Formula & Space group & System & Theory & Remark & Result \\
\hline
orthorhombic HfAsS & Immm, no. 71 & - & r²SCAN & - & computed electronic band gap E$_{g}$ with SOC included 0.00 eV \\
trigonal magnesium zinc selenide (MgZn$_{3}$Se$_{4}$) & P3m1, no. 156 & - & PET-OMat-S (machine-learned potential) & - & compression modulus 52 GPa \\
MgSO4 & I-4 & - & r2SCAN shifted to the HSE06 gap & - & lowest photon energy with direct absorption coefficient α$_{dir}$ ≥ 1 μm⁻¹ 8.74 eV; computed offset of the absorption onset above the band gap 1.25 eV; lowest photon energy with direct absorption coefficient α$_{dir}$ ≥ 10 μm⁻¹ 9.59 eV; linear absorption coefficient (direct transitions, 589 nm) 0.00 per μm; maximum theoretical PV efficiency for a 0.5-micrometer-thick absorber (direct absorption only) 0.0 % \\
tetragonal rubidium potassium cadmium oxide (RbKCdO$_{2}$) & I4mm, no. 107 & (1 1 0) facet, d$_{slab}$ = 5.6 Å & SOGGA & doubtful: it includes the strain energy of another functional's geometry & E$_{surf}$ 0.17 J/m² \\
tetragonal tantalum selenide (Ta$_{2}$Se) & P4/nmm, no. 129 & - & r2SCAN+rVV10 & - & spectral bandwidth of optical hyperbolicity 0.00 eV; C* value in CIELAB colour space 7; lightness L* 74; colour coordinate a* 4; CIELAB b* 5; minimum ħω_p over polarizations 2.18 eV \\
MgPt3Si & Cm & - & r²SCAN & - & optical dielectric constant (real part, 633 nm) -3.6; Im(ε) at 633 nm 21 \\
orthorhombic Ti-Pd-Zn compound Ti$_{5}$PdZn$_{4}$ & Pmmm, no. 47 & - & r²SCAN & - & elastic constant C$_{44}$ 98.7 GPa; elastic constant C$_{55}$ 38.0 GPa; elastic constant C$_{66}$ 102 GPa \\
Ba3NiIr2O9 & P63/mmc & - & r2SCAN+U & - & density of states at the Fermi energy including spin-orbit interaction 0.26 per eV per atom \\
Cd4ZnTe5 & R3m & In on Cd's site, site 3a at 0 0 0.2 & r2SCAN+rVV10 with HSE06 band edges & - & (+1/0) thermodynamic transition level above the valence band edge 1.56 eV; (+1/0) thermodynamic transition level below the conduction band edge 0.01 eV \\
Fe2NbGe & Fm-3m & - & r²SCAN & metallic, and in good metals electrons carry most of the heat & B/G 1.96; longitudinal acoustic velocity 5.81 km s⁻¹; speed of sound (transverse waves) 3.20 km s⁻¹; mean sound velocity v$_{m}$ 3.57 km s⁻¹; θ$_{Debye}$ 450 K; lower limit of lattice thermal conductivity 1.2 W m-1 K-1 \\
B7As3Sb4 & R3 & -3.6% biaxial strain in the (0001) plane & PET-OMat-S (machine-learned potential) & - & V/N 15.4 A^3/atom \\
monoclinic LiTaO$_{2}$F$_{2}$ & P2$_{1}$/c, no. 14 & - & r²SCAN & - & mean Li Bader volume 3.2 Å^3; mean Ta Bader volume 8.9 Å^3; mean O Bader volume 13.9 Å^3; mean F Bader volume 14.0 Å^3 \\
tetragonal strontium cobalt arsenide (SrCo$_{2}$As$_{2}$) & I4/mmm, no. 139 & - & r²SCAN & - & mean Sr Bader volume 18.6 Å^3; mean Co Bader volume 13.1 Å^3; mean As Bader volume 23.2 Å^3 \\
trigonal barium strontium oxide (BaSr$_{2}$O$_{3}$) & P-3m1, no. 164 & F dopant on an O site (F$_\text{O}$), 2d (1/3, 2/3, z) with z = 0.82 & r2SCAN with HSE06 band edges & further charges may be stable & (+1/0) thermodynamic transition level above the valence band edge 4.14 eV; (+1/0) thermodynamic transition level below the conduction band edge 0.01 eV \\
cubic La$_{4}$Po$_{3}$Te & Pm-3m, no. 221 & - & r²SCAN & - & V/N 36.1 A^3/atom \\
orthorhombic Ba-Y-Zn compound BaY$_{5}$Zn$_{6}$ & Cmmm, no. 65 & - & r²SCAN & - & absorptive part of the interband relative permittivity at 0.5 eV 59; absorptive part of the interband relative permittivity at 0.75 eV 28; absorptive part of the interband relative permittivity at 1 eV 20; absorptive part of the interband relative permittivity at 1.25 eV 21; absorptive part of the interband relative permittivity at 1.5 eV 20; absorptive part of the interband relative permittivity at 2 eV 17 \\